HfSe2Te2Zr (space group P3m1, trigonal) by rVV10 -> conventional cell volume 172.4 Å³, number of formula units Z 1
Zr-Ta-V compound ZrTaV4 (space group I212121, orthorhombic) by r2SCAN -> conventional cell volume (Z = 8) 753.1 Å³
Ca2Fe2TaN5 (calcium iron tantalum nitride) (space group R-3m, rhombohedral) by r2SCAN -> conventional cell volume (hexagonal axes, Z = 3) 333.3 Å³
HfMoN2 (hafnium molybdenum nitride) (space group P-6, hexagonal) by PBEsol -> conventional cell volume 135.6 Å³, number of atoms in the cell 12